PBEsol-1/2 on Te 5p run on Si2Te (space group Cmcm, no. 63), shells: Te 5p finished: difference between the smallest direct and fundamental band gaps with PBEsol-1/2 applied to Te 5p = 0.01 eV